Simulation summary

AgCuPd₂F₈ (No. 12) | r2SCAN+U | states at the Fermi level per eV per atom of its element (Ag 4d) 0.95 | states at the Fermi level per eV per atom of its element (Cu 3d) 0.015 | states at the Fermi level per eV per atom of its element (Pd 4d) 1.58 | states at the Fermi level per eV per atom of its element (F 2p) 0.16
Al₂CTe (No. 122) | DFT-PBEsol | elastic constant C13 77.85 GPa | elastic constant C33 121.9 GPa | elastic constant C44 79.56 GPa | Poisson's ratio (Hill average) 0.266 | longitudinal speed of sound in a polycrystal 6.149 km/s | transverse speed of sound in a polycrystal 3.474 km/s
CrV₂O₆ (No. 136) | DFT-r2SCAN | Curie temperature 480 K | mean field temperature 664 K | Curie Weiss temperature 142 K | magnon bandwidth 1000 meV
Y₂CdSe₄ (No. 36) | r2SCAN+rVV10 | bulk modulus 68 GPa
Ru₄AlSi₃ (No. 139) | DFT-r2SCAN | states at the Fermi level 0.17 per eV per atom
Mg₂Ga₂O₅ (No. 5) | DFT-r2SCAN | magnetic moment 0.00 μB/atom
Gd₂RhIr (No. 225) | DFT-r2SCAN | density 12.35 g/cm³ | energy above competing phases -3 meV/atom | cohesive energy 5.95 eV/atom | states at Fermi level 0.27 per eV per atom
IrAg₇ (No. 225) | DFT-r2SCAN | volume 16.7 Å³/atom